Computed values

| crystal | symmetry | system | functional | remark | result |
|---|---|---|---|---|---|
| SrMgPdSn2 | F222 | - | HISS | - | theoretical E_g 0.0 eV |
| Cu6MnWSe8 | F-43m | - | HSE06 | - | theoretical E_g 0.0 eV |
| Ti3In | P4/mmm | - | MS-PBEl | - | electronic DOS in a window of about ±0.2 eV centered on the Fermi energy 0.938 states/eV per atom; avg. Fermi velocity v_F 2.591 10⁵ m/s |
| C8H9NO6 | Pc | - | r²SCAN+rVV10 | - | convex hull distance ΔE_hull 186 meV/atom; E_coh per atom 4.93 eV per atom; mass density 1.59 g/cm^3 |
| PbCuO2Cl | Cmcm | - | r²SCAN shifted to the HSE06 gap | - | theoretical absorption edge offset above E_g 0.20 eV; threshold energy for direct absorption of 10 per micrometer 2.04 eV; linear absorption coefficient (direct transitions, 589 nm) 11 per μm; η_max of an ideal 0.5 μm thick solar cell (direct transitions only) 19.6 % |
| SrPd2Ge2 | I4/mmm | - | r2SCAN | - | root-mean-square displacement of strontium along the c axis at 298 K 0.094 Å; root mean square atomic displacement (Sr, ⊥ c, 298 K) 0.096 Å; root-mean-square displacement of palladium along the c axis at 298 K 0.096 Å; root mean square atomic displacement (Pd, ⊥ c, 298 K) 0.126 Å; root-mean-square displacement of germanium along the c axis at 298 K 0.104 Å; root mean square atomic displacement (Ge, ⊥ c, 298 K) 0.104 Å |
| SrPd3Ge | Imma | - | r2SCAN | - | ε_2^inter(0.5 eV) 31; ε_2^inter(0.75 eV) 27; ε_2^inter(1 eV) 20; ε_2^inter(1.25 eV) 14; ε_2^inter(1.5 eV) 15; ε_2^inter(2 eV) 16 |
| Cu2MnSnOSe3 | Cm | - | HSE06 | doubtful | theoretical E_g 0.6 eV |
| CaMgAsI | R-3m | - | HSE06 | - | theoretical E_g 2.5 eV |
| scandium niobate | I41/a | - | r2SCAN | - | in-plane (ab) hole effective mass 2.2 m0; hole mass parallel to the c-axis 3.3 m0 |
| CaFeBi2O6 | R3 | - | OFR2 | - | reflectance (589 nm) 24.73 %; real part of the complex refractive index at 589 nm 2.860; extinction coefficient k at 589 nm 0.547; real part of the complex refractive index at 193 nm 1.661; extinction coefficient k at 193 nm 1.936 |
| VWP2 | P-3m1 | - | PBEsol | - | minimum optical phonon frequency ω_min at the Γ point (imaginary modes negative) 204.4 cm^-1; ρ_ab (phonon-limited, 300 K) 23.74 micro-ohm cm; phonon contribution to the c-axis resistivity at 300 K 12.58 micro-ohm cm; total EPC strength λ 0.287; electron MFP at 300 K 7.362 nm |
| PdIn2Se4 | I4/m | - | r²SCAN+rVV10 | - | theoretical smallest direct gap 1.83 eV |
| perovskite NaSbO3 | Pnma | - | AMSET (on r²SCAN's bands) | - | μ_n (photodiode) 65.1 cm2/V·s; mobility μ_p of holes in the photodiode material 2.8 cm2/V·s |
| CaNb3S6 | P6322 | - | r2SCAN | - | ε_2^inter(3 eV) 9.0; ε_2^inter(5 eV) 11 |
| tetragonal cesium perrhenate | I41/amd | - | r2SCAN | has imaginary modes | electronic contribution to the dielectric constant 2.52; real part of the refractive index 1.59; double refraction 0.006; sub-gap reflectivity R 0.052; electronic polarizability 10.4 Å³ per formula unit; highest polar longitudinal optical phonon frequency 972 cm^-1 |
| Ti4Ir3Cu | Fmmm | - | r2SCAN | - | C11 287 GPa; C12 189 GPa; C13 166 GPa; C22 271 GPa; C23 206 GPa; C33 266 GPa |
| MgTe | F-43m | +2.4% biaxial strain in the (001) plane, other dimensions held | LDA | - | strain energy 8.888 meV/atom; average in-plane stress (tensile positive) 1.808 GPa |
| Ba3GdInS6 | R-3c | temp. 300 K | r²SCAN+rVV10 | - | lattice thermal conductivity along the a axis within a single 100 nm grain 1.2 W m⁻¹ K⁻¹; intragranular κ_lat along the b axis (grain size 100 nm) 1.2 W m⁻¹ K⁻¹; lattice thermal conductivity κ_L of an individual 100 nm crystallite along the c axis 1.7 W m⁻¹ K⁻¹ |
| BiCuVO6 | P1 | - | r²SCAN+rVV10 | - | maximum local magnetic moment 0.58 μ_B; spontaneous magnetization 0.00 T; energy advantage of parallel spin alignment over the best alternative arrangement -14 meV per magnetic atom |
| EuTiO3Cl | C2/m | - | r2SCAN | without LO-TO splitting | highest optical phonon frequency at Γ 732 cm^-1 |
| ziesite (copper pyrovanadate) | - | - | r2SCAN | - | E(VB) − E(VB−1) in the spin channel of the valence-band maximum 0.01 eV |
| silver copper sulfide | Cmcm | copper vacancy | HSE06 | - | acceptor level (0/-1) above E_v 0.04 eV; acceptor level (0/-1) below E_c 0.98 eV |
| La3BeAlS7 | P63 | Si on Al's site | DD-RSH-CAM | further charges may be stable | transition level (+1/-1) above E_v 1.98 eV; transition level (+1/-1) below E_c 1.34 eV |
| monolayer WS2 on Zn(0001) | - | - | r²SCAN+rVV10 | - | W_ad (unrelaxed) 0.405 J m-2; monolayer–substrate separation 3.24 Å; WF of the contact 4.36 eV; vacuum level change (sheet-covered minus bare surface) 0.107 eV |
| indium sulfide | R-3c | - | r²SCAN with spin–orbit coupling | The undoped crystal's own electrons and holes change the coefficient by 10 μV/K or more up to 10¹⁸ per cm³ at 900 K, and the second set's often at heavier doping and lower temperature too. Those values hang on the gap, and on giving electrons and holes the same relaxation time. r2SCAN usually makes a gap too narrow. HSE06 gives these bands a gap of 1.40 eV | undoped electrical conductivity over relaxation time along the a axis at 600 K 0.00053 ×10¹⁸ per Ω m s; undoped electrical conductivity over relaxation time along the a axis at 900 K 0.026 ×10¹⁸ per Ω m s; intrinsic c-axis conductivity normalised by the relaxation time τ at 600 K 0.00054 ×10¹⁸ per Ω m s; intrinsic c-axis conductivity normalised by the relaxation time τ at 900 K 0.027 ×10¹⁸ per Ω m s |
| Ti17.5Ta8.9La6.6O67.1 glass | - | - | r²SCAN+rVV10 | a learned potential made the glass | ρ 5.762 g/cm^3; modulus of elasticity 100.358 GPa; average cation coordination number 6.162; mean bond length ⟨d⟩ 2.107 Å; per-atom formation energy -3.346 eV per atom |
| Ca2PtH4 | I4/mmm | - | PBEsol | doubtful: the gap is so narrow that the bands may be inverted | average electron effective mass 0.14 m0 |
| KSr(BH4)3 | Pna21 | - | r2SCAN | - | magnitude of e²qQ/h at the Sr site 10.4 MHz; highest ν_NQR(Sr) 1.59 MHz |
| cubic K2LiAlF6 | Fm-3m | - | r2SCAN | - | hydrostatic pressure coefficient of the energy gap 135 meV/GPa; theoretical dE_g/d ln V -7.77 eV; theoretical direct-gap volume deformation potential a_V -7.77 eV; incompressibility K 57.7 GPa |
| Na3Ca2US6 | C2/m | - | HSE06 | - | theoretical E_g 3.0 eV |
| Ti3RhSi3 | Cmcm | - | r2SCAN | - | mean Bader charge on titanium atoms 1.35 e; mean Bader charge on rhodium atoms -1.62 e; mean Bader charge on silicon atoms -0.81 e |